DFT results

compound & symmetry & functional & remark & magnetic moment [μB per formula unit] \\
\hline
WBe16Sn7Ge8As32 & P-4 & r2SCAN & the magnetic order is undecided & 2.00 \\
Ag$_2$SnTeS$_2$ & Imm2 & r2SCAN+rVV10 & - & 0.00 \\